{"compound": "orthorhombic VCaO₃", "space_group": "Pnma", "method": "derived from displacements and Berry phases for the dielectric response (r2SCAN+U)", "mean wavenumber of the polar vibrational modes [cm^-1]": 192}